{"formula": "Ba2IrBiN", "sg": "#123", "xc": "r2SCAN+rVV10", "N_5d(E_F) of Ba in states/(eV·Ba atom)": 0.12, "N_5d(E_F) of Ir in states/(eV·Ir atom)": 0.53, "N_6s(E_F) of Bi in states/(eV·Bi atom)": 0.015, "N_6p(E_F) of Bi in states/(eV·Bi atom)": 0.44, "N_2p(E_F) of N in states/(eV·N atom)": 0.27}